Calculated properties

With LDA, we obtain for L10 FePt [P4/mmm] a magnetic moment of 3.12 μB per formula unit.

Calculations on Mg2BaAs2 [I4/mmm] with r2SCAN yield a magnetic moment of 0.00 μB/formula unit.